DFT results

Calculations on KLaO2 (space group P63/mmc, #194) with GGA-PBEsol yield a volume of the conventional unit cell (8 atoms) of 146.0 Å³.
Calculations on MoSbF6 (space group R-3, #148) with HSE (remark: doubtful: it relaxed to a cell whose proportions differ from the given one's by over 8%) yield a conventional cell volume (hexagonal axes) of 438.5 Å³ and a number of formula units Z of 3.
With rigid-ion Morse (force field), we obtain for Sr2ZrGeO6 (space group Fm-3m, #225) a cell volume V (Z = 4) of 506.1 Å³.
With HSE06+D3, we obtain for Y2Te2S (space group R-3m, #166) a unit cell volume (hexagonal axes) of 425.7 Å³ and a number of atoms in the cell of 15.
With GGA-PBE, we obtain for rock-salt strontium oxide (space group Fm-3m, #225) a volume of the unit cell (Z = 4) of 140.9 Å³.
With r2SCAN+D3(BJ), we obtain for InGaSb2Se2Te4 (space group Pm, #6) a cell volume V of 290.3 Å³ and a number of formula units Z of 1.
Calculations on CaRe2Ge2 (space group I4/mmm, #139) with r²SCAN yield a volume of the conventional unit cell (Z = 2) of 181.7 Å³.
With GGA-PBE, we obtain for TaNbSb2 (space group Cm) a cell volume of 342.5 Å³ and a number of formula units Z of 4.
Calculations on LaFe2SiP (space group I4mm) with r²SCAN yield a conventional cell volume (10 atoms) of 166.1 Å³.
With PBEsol+D3, we obtain for In3PAsSb (space group Imm2) a cell volume of 348.9 Å³ and a number of atoms in the cell of 12.
Calculations on Mg2Cd2HgTe5 (space group R3m, #160) with GGA-PBEsol yield a volume of the unit cell (hexagonal axes) of 1019 Å³ and a number of formula units Z of 3.
With rVV10, we obtain for CdSn2I4Br2 (space group C2/m, #12) a unit cell volume (Z = 2) of 677.7 Å³.
Calculations on SrYIn (space group P63/mmc) with r²SCAN yield a volume of the unit cell of 192.7 Å³ and a number of formula units Z of 2.
Calculations on LiScF4 (lithium scandium tetrafluoride) (space group R-3m, #166) with GGA-PBE yield a unit cell volume (hexagonal axes) of 206.7 Å³, a number of formula units Z of 3 and a volume per atom of 11.49 Å³.
With SevenNet-l3i5 (machine-learned potential), we obtain for HfZrTiN3 (space group P3m1, #156) a volume of the unit cell (Z = 1) of 67.40 Å³.
Calculations on Cu2InAlS3Se (space group P1) with vdW-DF-cx yield a cell volume V of 166.5 Å³ and a number of atoms in the cell of 8.
Calculations on SnZn3S4 (space group P-43m, #215) with GGA-PBEsol yield a unit cell volume of 178.1 Å³ and a number of formula units Z of 1.
With r²SCAN, we obtain for Al2C (space group Pa-3, #205) a volume of the unit cell (12 atoms) of 142.9 Å³.
With GGA-PBEsol, we obtain for NaKSe (space group F-43m, #216) a unit-cell volume of 381.2 Å³ and a number of atoms in the cell of 12.
With PBE+D3(BJ), we obtain for AsSbSTe2 (space group R3m, #160) a cell volume V (hexagonal axes, Z = 3) of 397.1 Å³.
With GGA-PBE, we obtain for 1T-ZrS2 (space group P-3m1) a volume of the conventional unit cell of 79.59 Å³ and a number of formula units Z of 1.
With r2SCAN+SOC, we obtain for BaInAu2Zn (space group I-4m2, #119) a unit-cell volume of 244.6 Å³, a number of atoms in the cell of 10 and a volume per atom of 24.46 Å³.
With PET-OMAD-S (machine-learned potential), we obtain for wurtzite copper(I) chloride (space group P63mc, #186) a cell volume V (Z = 2) of 73.86 Å³ and a volume per atom of 18.46 Å³.
Calculations on Na2HfCl6 (sodium hexachlorohafnate) (space group P-31m, #162) with r2SCAN+rVV10 yield a cell volume (9 atoms) of 220.8 Å³.